{"formula": "potassium lead manganese chloride KPbMnCl5", "sg": "No. 15", "xc": "r2SCAN+U+rVV10", "distance to the convex hull [meV atom⁻¹]": 87, "mass density [g/cm^3]": 3.22, "formation enthalpy with spin-orbit coupling [eV/atom]": -1.594}
{"formula": "Hf8MnCo2 intermetallic", "sg": "No. 12", "xc": "r²SCAN", "g(E_F) [per eV per atom]": 0.72}